According to r2SCAN, tetragonal VPd$_5$As (space group P4/mmm) has a total magnetization per formula unit of 2.15 μ_B.
At the r2SCAN level, monoclinic Ti$_9$Ta$_3$Sn$_3$C$_8$As$_3$ (space group Pm) shows a total magnetization per formula unit of 0.00 μ_B.
At the PBE level, orthorhombic NbMn$_2$B$_2$C (space group Cmmm) shows a total magnetization per formula unit of 0.00 μ_B.
At the r2SCAN level, rhombohedral CdAlSbTe (space group R3m) shows a total magnetization per formula unit of 0.00 μ_B.
At the PBEsol+SOC level, tetragonal Sr$_3$V$_2$Se$_7$ (space group I4/mmm) (remark: another spin order may be lower) shows a total magnetization per formula unit of 2.24 μ_B.
At the r2SCAN level, RaSiO3 (space group P-1) shows a total magnetization per formula unit of 0.00 μ_B.
According to r2SCAN, LuCo4B4 (space group P42/n) (remark: the magnetic order is undecided) has a total magnetization per formula unit of 0.00 μ_B.
At the r2SCAN level, monoclinic NiMn(PO$_4$)$_2$ (space group C2/m) shows a total magnetization per formula unit of 0.00 μ_B.